triclinic C7H6N4O4 (space group P-1); r²SCAN+rVV10 shifted to the HSE06 gap; n∞: 2.19; clamped-ion dielectric permittivity ε(∞): 4.79; real refractive index (589 nm): 3.26; Δn(λ → ∞): 1.240; refractive-index anisotropy at 589 nm: 3.170; direct-transition absorption onset at α = 1 × 10⁴ cm⁻¹: 2.10 eV
K2FeCl2F2 (space group C2/m); r²SCAN+U shifted to the HSE06 gap; n∞: 1.60; clamped-ion dielectric permittivity ε(∞): 2.56; real refractive index (589 nm): 1.62; Δn(λ → ∞): 0.052; refractive-index anisotropy at 589 nm: 0.058; constringence: 48
monoclinic TcSe3O4 (space group Pm); r²SCAN+rVV10 shifted to the HSE06 gap; n∞: 3.25; clamped-ion dielectric permittivity ε(∞): 10.6; real refractive index (589 nm): 2.47; Δn(λ → ∞): 1.900; refractive-index anisotropy at 589 nm: 0.911; direct-transition absorption onset at α = 1 × 10⁴ cm⁻¹: 0.65 eV
Rb3KVCl6 (space group R-3c); r²SCAN+U+rVV10 shifted to the HSE06 gap; n∞: 1.64; clamped-ion dielectric permittivity ε(∞): 2.68; real refractive index (589 nm): 1.66; Δn(λ → ∞): 0.008; refractive-index anisotropy at 589 nm: 0.009; constringence: 45
triclinic C8H16Ba2O14 (space group P-1); r²SCAN+rVV10 shifted to the HSE06 gap; n∞: 1.60; clamped-ion dielectric permittivity ε(∞): 2.56; real refractive index (589 nm): 1.61; Δn(λ → ∞): 0.124; refractive-index anisotropy at 589 nm: 0.131; constringence: 63
CsK2LiCl4 (space group Cmcm); r²SCAN+rVV10 shifted to the HSE06 gap; n∞: 1.57; clamped-ion dielectric permittivity ε(∞): 2.46; real refractive index (589 nm): 1.58; Δn(λ → ∞): 0.006; refractive-index anisotropy at 589 nm: 0.006; constringence: 51
elpasolite-type (NH4)2NaAlF6; r²SCAN shifted to the HSE06 gap; n∞: 1.40; clamped-ion dielectric permittivity ε(∞): 1.97; real refractive index (589 nm): 1.41; constringence: 120; direct-transition absorption onset at α = 1 × 10⁴ cm⁻¹: 9.41 eV; calculated E_onset − Eg: 0.34 eV
trigonal BiSeAt (space group P3m1); r²SCAN shifted to the HSE06 gap + spin-orbit coupling; n∞: 4.50; clamped-ion dielectric permittivity ε(∞): 20.2; real refractive index (589 nm): 3.86; Δn(λ → ∞): 1.192; refractive-index anisotropy at 589 nm: 0.322; direct-transition absorption onset at α = 1 × 10⁴ cm⁻¹: 0.49 eV
triclinic MgV5O12 (space group P1); r²SCAN+U shifted to the HSE06 gap; n∞: 2.48; clamped-ion dielectric permittivity ε(∞): 6.15; real refractive index (589 nm): 2.92; Δn(λ → ∞): 0.087; refractive-index anisotropy at 589 nm: 0.247; direct-transition absorption onset at α = 1 × 10⁴ cm⁻¹: 2.09 eV
monoclinic SrAlOsO5 (space group C2/c); r²SCAN shifted to the HSE06 gap; n∞: 2.27; clamped-ion dielectric permittivity ε(∞): 5.14; real refractive index (589 nm): 2.56; Δn(λ → ∞): 0.537; refractive-index anisotropy at 589 nm: 0.966; direct-transition absorption onset at α = 1 × 10⁴ cm⁻¹: 2.70 eV
cubic K2NpTiO6 (space group Fm-3m); r²SCAN shifted to the HSE06 gap; n∞: 2.26; clamped-ion dielectric permittivity ε(∞): 5.12; real refractive index (589 nm): 2.38; constringence: 14; direct-transition absorption onset at α = 1 × 10⁴ cm⁻¹: 3.69 eV; calculated E_onset − Eg: 0.44 eV
monoclinic K2CoPt2O6 (space group C2/m); r²SCAN+U shifted to the HSE06 gap; n∞: 2.16; clamped-ion dielectric permittivity ε(∞): 4.67; real refractive index (589 nm): 2.25; Δn(λ → ∞): 0.310; refractive-index anisotropy at 589 nm: 0.367; constringence: 16
monoclinic C12H14Br2SiZr (space group C2/c); r²SCAN+rVV10 shifted to the HSE06 gap; n∞: 1.84; clamped-ion dielectric permittivity ε(∞): 3.38; real refractive index (589 nm): 1.89; Δn(λ → ∞): 0.042; refractive-index anisotropy at 589 nm: 0.049; constringence: 22
orthorhombic ordered K0.75Na0.25Br (space group Cmmm); r²SCAN+rVV10 shifted to the HSE06 gap; n∞: 1.63; clamped-ion dielectric permittivity ε(∞): 2.66; real refractive index (589 nm): 1.65; Δn(λ → ∞): 0.001; refractive-index anisotropy at 589 nm: 0.001; constringence: 38
KIrTeO6 (space group Imma); r²SCAN shifted to the HSE06 gap; n∞: 2.58; clamped-ion dielectric permittivity ε(∞): 6.66; real refractive index (589 nm): 3.06; Δn(λ → ∞): 0.877; refractive-index anisotropy at 589 nm: 2.191; direct-transition absorption onset at α = 1 × 10⁴ cm⁻¹: 1.60 eV
K2CaI2Cl2 (space group I4/mmm); r²SCAN+rVV10 shifted to the HSE06 gap; n∞: 1.74; clamped-ion dielectric permittivity ε(∞): 3.02; real refractive index (589 nm): 1.77; Δn(λ → ∞): 0.034; refractive-index anisotropy at 589 nm: 0.039; constringence: 29
orthorhombic Ba2PN3 (space group Cmcm); r²SCAN shifted to the HSE06 gap; n∞: 2.27; clamped-ion dielectric permittivity ε(∞): 5.16; real refractive index (589 nm): 2.39; Δn(λ → ∞): 0.015; refractive-index anisotropy at 589 nm: 0.019; direct-transition absorption onset at α = 1 × 10⁴ cm⁻¹: 2.88 eV
triclinic C15H13Br2ClN2O3 (space group P-1); r²SCAN+rVV10 shifted to the HSE06 gap; n∞: 1.87; clamped-ion dielectric permittivity ε(∞): 3.49; real refractive index (589 nm): 1.96; Δn(λ → ∞): 0.548; refractive-index anisotropy at 589 nm: 0.686; constringence: 10
triclinic K2Pu3O8(SeO3)2 (space group P-1); r²SCAN shifted to the HSE06 gap; n∞: 1.91; clamped-ion dielectric permittivity ε(∞): 3.67; real refractive index (589 nm): 2.00; Δn(λ → ∞): 0.119; refractive-index anisotropy at 589 nm: 0.145; direct-transition absorption onset at α = 1 × 10⁴ cm⁻¹: 2.77 eV
CsYBe2F8 (space group R32); r²SCAN shifted to the HSE06 gap; n∞: 1.40; clamped-ion dielectric permittivity ε(∞): 1.95; real refractive index (589 nm): 1.40; Δn(λ → ∞): 0.009; refractive-index anisotropy at 589 nm: 0.009; constringence: 100
monoclinic Lu2NBr3 (space group C2/m); r²SCAN+rVV10 shifted to the HSE06 gap; n∞: 2.09; clamped-ion dielectric permittivity ε(∞): 4.36; real refractive index (589 nm): 2.15; Δn(λ → ∞): 0.065; refractive-index anisotropy at 589 nm: 0.075; constringence: 25
monoclinic GaWMoO6 (space group Pc); r²SCAN+U shifted to the HSE06 gap; n∞: 2.48; clamped-ion dielectric permittivity ε(∞): 6.15; real refractive index (589 nm): 2.70; Δn(λ → ∞): 0.078; refractive-index anisotropy at 589 nm: 0.168; direct-transition absorption onset at α = 1 × 10⁴ cm⁻¹: 1.32 eV
monoclinic Rb2AgF6 (space group C2/m); r²SCAN shifted to the HSE06 gap; n∞: 1.75; clamped-ion dielectric permittivity ε(∞): 3.08; real refractive index (589 nm): 1.86; Δn(λ → ∞): 0.120; refractive-index anisotropy at 589 nm: 0.222; direct-transition absorption onset at α = 1 × 10⁴ cm⁻¹: 2.50 eV
Ba2Y2O5 (space group P4/mmm); r²SCAN shifted to the HSE06 gap; n∞: 1.93; clamped-ion dielectric permittivity ε(∞): 3.71; real refractive index (589 nm): 1.97; Δn(λ → ∞): 0.042; refractive-index anisotropy at 589 nm: 0.051; constringence: 33
trigonal K3Nb3O6(BO3)2 (space group P31m); r²SCAN shifted to the HSE06 gap; n∞: 1.97; clamped-ion dielectric permittivity ε(∞): 3.88; real refractive index (589 nm): 2.03; Δn(λ → ∞): 0.004; refractive-index anisotropy at 589 nm: 0.001; constringence: 23
tetragonal Bi2Cu2HfO4S2 (space group I4/mmm); r²SCAN shifted to the HSE06 gap; n∞: 2.91; clamped-ion dielectric permittivity ε(∞): 8.46; real refractive index (589 nm): 3.25; Δn(λ → ∞): 0.026; refractive-index anisotropy at 589 nm: 0.026; direct-transition absorption onset at α = 1 × 10⁴ cm⁻¹: 1.80 eV
trigonal Ba3MgPa2O9 (space group P-3m1); r²SCAN shifted to the HSE06 gap; n∞: 1.95; clamped-ion dielectric permittivity ε(∞): 3.80; real refractive index (589 nm): 1.98; Δn(λ → ∞): 0.015; refractive-index anisotropy at 589 nm: 0.017; constringence: 43
monoclinic SrZrO3 (space group C2/m); r²SCAN shifted to the HSE06 gap; n∞: 1.90; clamped-ion dielectric permittivity ε(∞): 3.63; real refractive index (589 nm): 1.94; Δn(λ → ∞): 0.047; refractive-index anisotropy at 589 nm: 0.052; constringence: 40
rhombohedral Ag3AuSe2 (space group R32); r²SCAN shifted to the HSE06 gap; n∞: 3.24; clamped-ion dielectric permittivity ε(∞): 10.5; real refractive index (589 nm): 3.85; Δn(λ → ∞): 0.406; refractive-index anisotropy at 589 nm: 0.688; direct-transition absorption onset at α = 1 × 10⁴ cm⁻¹: 1.22 eV
layered LiCrO2; r²SCAN+U shifted to the HSE06 gap; n∞: 2.02; clamped-ion dielectric permittivity ε(∞): 4.07; real refractive index (589 nm): 2.06; Δn(λ → ∞): 0.147; refractive-index anisotropy at 589 nm: 0.162; constringence: 36
tetragonal K2NaDyF6 (space group I4/m); r²SCAN shifted to the HSE06 gap; n∞: 1.41; clamped-ion dielectric permittivity ε(∞): 1.99; real refractive index (589 nm): 1.42; Δn(λ → ∞): 0.004; refractive-index anisotropy at 589 nm: 0.004; constringence: 99
La2CoFeO6 (space group R-3); r²SCAN+U shifted to the HSE06 gap; n∞: 2.36; clamped-ion dielectric permittivity ε(∞): 5.56; real refractive index (589 nm): 2.48; Δn(λ → ∞): 0.048; refractive-index anisotropy at 589 nm: 0.054; constringence: 14